Computed values

Q: What does r2SCAN+U give for triclinic InCr(BF₄)F₂ (space group P1)?
A: The electron effective mass at 4° from [110] is 1.4 m0, the electron effective mass at 15° from [101] is 3.7 m0 and the electron effective mass at 11° from [1−1−1] is 10 m0.

Q: What does r²SCAN give for monoclinic TlIn₅S₈ (space group Cm)?
A: The electron effective mass along [010] is 0.37 m0, the conduction-band effective mass at 2° from the c axis is 0.59 m0 and the m_e* at 2° from the (100) plane normal is 1.5 m0.